Within r2SCAN, Ta₂OsIr₃Zn₂ [No. 134] is found to have a cell volume V of 237.4 Å³, a number of atoms in the cell of 16 and a volume per atom of 14.84 Å³.